MoV2Te5Se in Cm by r²SCAN+rVV10 -> dNN(V–Se) 2.51 Å, dNN(Mo–Se) 2.53 Å, dNN(V–Te) 2.71 Å
Sr2Ag2SbP in P-6m2 by r²SCAN+rVV10 -> single-crystal elastic constant C11 130 GPa, single-crystal elastic constant C12 51.5 GPa, single-crystal elastic constant C13 26.2 GPa, single-crystal elastic constant C33 68.5 GPa, single-crystal elastic constant C44 30.2 GPa
ZnSc2Mg(110) in Fm-3m, t_film = 9.7 Å by BEEF-vdW -> surface energy per unit area 1.12 J/m^2
UNa3Ge2Se6 in C2/m by r²SCAN+rVV10 -> a-axis hole effective mass 0.69 m0, hole eff. mass (b direction) 0.74 m0, hole effective mass perpendicular to the ab plane 6.6 m0